CuPdAu7 (space group P-31m) | PBEsol | N(E) within ~0.4 eV of E_F 0.357 states/eV per atom
A15 V3Pd (space group Pm-3n) | HSE06 | N(E) within ~0.4 eV of E_F 0.891 states/eV per atom